First-principles data

Calculations on ScRu2Si2 in Pbcm with r²SCAN yield a volume of the unit cell (20 atoms) of 292.2 Å³ and a volume per atom of 14.61 Å³.
Calculations on tetragonal BeDyIr2Si in P4/nmm with GGA-PBE yield a volume of the unit cell of 157.5 Å³, a number of atoms in the cell of 10 and a volume per atom of 15.75 Å³.
With PET-OMAD-S (machine-learned potential), we obtain for B1 potassium fluoride a volume of the unit cell (Z = 4) of 149.7 Å³.
Calculations on tetragonal Ag2Na3 in P4/mmm with PET-OMAD-S (machine-learned potential) yield a volume of the unit cell (10 atoms) of 242.4 Å³.
Calculations on orthorhombic La2N4SnSr in Cmcm with r²SCAN yield a volume of the unit cell of 583.4 Å³ and a number of formula units Z of 4.
With PET-OMat-S (machine-learned potential), we obtain for FePt6In in P4/mmm a volume of the unit cell (8 atoms) of 125.9 Å³.
Calculations on monoclinic Cl6InKZn in C2 with PET-MAD-S 1.6 (machine-learned potential) yield a volume of the unit cell (Z = 2) of 502.8 Å³ and a volume per atom of 27.94 Å³.
Calculations on Heusler Co2MnSi in Fm-3m with GGA-PBEsol yield a volume of the unit cell (Z = 4) of 171.9 Å³.
Calculations on cubic ceria with RPBE yield a volume of the unit cell of 167.5 Å³ and a number of formula units Z of 4.
With r2SCAN+rVV10, we obtain for cubic Cl6Fr2Np in Fm-3m a volume of the unit cell of 1196 Å³ and a number of formula units Z of 4.
With HSE06+D3, we obtain for ScGeSe3 in Cmc21 a volume of the unit cell of 452.6 Å³, a number of atoms in the cell of 20 and a volume per atom of 22.63 Å³.
Calculations on orthorhombic MoO6PdRu in Pnnn with r²SCAN yield a volume of the unit cell (36 atoms) of 415.1 Å³.
Calculations on Pt6AuBi in Fm-3m with r²SCAN yield a volume of the unit cell (32 atoms) of 532.3 Å³.
With SevenNet-0 (machine-learned potential), we obtain for Sc2PSbO8 in Cmmm a volume of the unit cell (24 atoms) of 262.0 Å³.
Calculations on tetragonal SiTaTi in P4/nmm with optB88-vdW yield a volume of the unit cell of 100.2 Å³ and a number of atoms in the cell of 6.
Calculations on face-centered cubic lithium with MEAM (force field) yield a volume of the unit cell of 85.03 Å³ and a number of atoms in the cell of 4.